Simulation summary

stannous sulfate (SnSO$_4$) in P$\bar{1}$ by r²SCAN+rVV10 → bulk modulus divided by modulus of rigidity 1.98, speed of sound (longitudinal) 3.36 km s⁻¹, shear sound velocity 1.84 km s⁻¹, average sound velocity 2.06 km s⁻¹, Debye temp. 254 K, κ$_L$,min 0.67 W m-1 K-1
C$_{20}$H$_{30}$Cl$_2$O$_2$P$_2$Pt in P$\bar{1}$ by r²SCAN+rVV10 → bulk modulus divided by modulus of rigidity 2.04, speed of sound (longitudinal) 3.01 km s⁻¹, shear sound velocity 1.64 km s⁻¹, average sound velocity 1.83 km s⁻¹, Debye temp. 257 K, κ$_L$,min 0.78 W m-1 K-1
La$_2$Ni$_5$Ga$_4$ in Fmmm by r2SCAN (remark: metallic, and in good metals electrons carry most of the heat) → bulk modulus divided by modulus of rigidity 2.76, speed of sound (longitudinal) 4.55 km s⁻¹, shear sound velocity 2.25 km s⁻¹, average sound velocity 2.52 km s⁻¹, Debye temp. 293 K, κ$_L$,min 0.77 W m-1 K-1
ScHfCo in C2/m by r2SCAN (remark: metallic, and in good metals electrons carry most of the heat) → bulk modulus divided by modulus of rigidity 2.27, speed of sound (longitudinal) 4.25 km s⁻¹, shear sound velocity 2.24 km s⁻¹, average sound velocity 2.51 km s⁻¹, Debye temp. 281 K, κ$_L$,min 0.69 W m-1 K-1
Pt$_5$GaAs in P4/mmm by r2SCAN (remark: metallic, and in good metals electrons carry most of the heat) → bulk modulus divided by modulus of rigidity 3.27, speed of sound (longitudinal) 4.25 km s⁻¹, shear sound velocity 1.98 km s⁻¹, average sound velocity 2.23 km s⁻¹, Debye temp. 265 K, κ$_L$,min 0.73 W m-1 K-1
Rh$_5$Zn$_2$GeB$_2$ in P4/mbm by r2SCAN (remark: metallic, and in good metals electrons carry most of the heat) → bulk modulus divided by modulus of rigidity 2.64, speed of sound (longitudinal) 5.86 km s⁻¹, shear sound velocity 2.94 km s⁻¹, average sound velocity 3.30 km s⁻¹, Debye temp. 425 K, κ$_L$,min 1.2 W m-1 K-1
Ca$_2$Ag$_4$Zn$_3$Al in P$\bar{4}$m2 by r2SCAN (remark: metallic, and in good metals electrons carry most of the heat) → bulk modulus divided by modulus of rigidity 6.20, speed of sound (longitudinal) 3.63 km s⁻¹, shear sound velocity 1.32 km s⁻¹, average sound velocity 1.50 km s⁻¹, Debye temp. 164 K, κ$_L$,min 0.47 W m-1 K-1
Sc$_4$Ru$_5$Ga in P4/mmm by r2SCAN (remark: metallic, and in good metals electrons carry most of the heat) → bulk modulus divided by modulus of rigidity 2.38, speed of sound (longitudinal) 5.62 km s⁻¹, shear sound velocity 2.92 km s⁻¹, average sound velocity 3.26 km s⁻¹, Debye temp. 388 K, κ$_L$,min 1.0 W m-1 K-1
HfTa$_2$Ru in Immm by r2SCAN (remark: metallic, and in good metals electrons carry most of the heat) → bulk modulus divided by modulus of rigidity 2.06, speed of sound (longitudinal) 4.70 km s⁻¹, shear sound velocity 2.55 km s⁻¹, average sound velocity 2.85 km s⁻¹, Debye temp. 327 K, κ$_L$,min 0.81 W m-1 K-1
Ca2Sc3Sn4 in P21/c by r2SCAN (remark: metallic, and in good metals electrons carry most of the heat) → bulk modulus divided by modulus of rigidity 1.55, speed of sound (longitudinal) 4.78 km s⁻¹, shear sound velocity 2.81 km s⁻¹, average sound velocity 3.12 km s⁻¹, Debye temp. 313 K, κ$_L$,min 0.66 W m-1 K-1
AuSbS2 in P-1 by r²SCAN+rVV10 → bulk modulus divided by modulus of rigidity 2.56, speed of sound (longitudinal) 2.56 km s⁻¹, shear sound velocity 1.30 km s⁻¹, average sound velocity 1.45 km s⁻¹, Debye temp. 147 K, κ$_L$,min 0.33 W m-1 K-1
Sc2Rh5Ge in Pbam by r2SCAN (remark: metallic, and in good metals electrons carry most of the heat) → bulk modulus divided by modulus of rigidity 2.30, speed of sound (longitudinal) 5.68 km s⁻¹, shear sound velocity 2.98 km s⁻¹, average sound velocity 3.33 km s⁻¹, Debye temp. 404 K, κ$_L$,min 1.1 W m-1 K-1
Ca$_2$BiAs$_2$ in P4/mbm by r²SCAN+rVV10 (remark: metallic, and in good metals electrons carry most of the heat) → bulk modulus divided by modulus of rigidity 2.07, speed of sound (longitudinal) 3.97 km s⁻¹, shear sound velocity 2.15 km s⁻¹, average sound velocity 2.40 km s⁻¹, Debye temp. 243 K, κ$_L$,min 0.53 W m-1 K-1
Tl3Cd2I7 in Pbam by r²SCAN+rVV10 → bulk modulus divided by modulus of rigidity 2.19, speed of sound (longitudinal) 2.10 km s⁻¹, shear sound velocity 1.12 km s⁻¹, average sound velocity 1.25 km s⁻¹, Debye temp. 111 K, κ$_L$,min 0.21 W m-1 K-1
CaLa2In2 in P4/mbm by r2SCAN (remark: metallic, and in good metals electrons carry most of the heat) → bulk modulus divided by modulus of rigidity 2.02, speed of sound (longitudinal) 3.68 km s⁻¹, shear sound velocity 2.01 km s⁻¹, average sound velocity 2.24 km s⁻¹, Debye temp. 206 K, κ$_L$,min 0.41 W m-1 K-1
CaCuBi in P6$_3$/mmc by r²SCAN+rVV10 → bulk modulus divided by modulus of rigidity 1.55, speed of sound (longitudinal) 3.72 km s⁻¹, shear sound velocity 2.19 km s⁻¹, average sound velocity 2.43 km s⁻¹, Debye temp. 249 K, κ$_L$,min 0.54 W m-1 K-1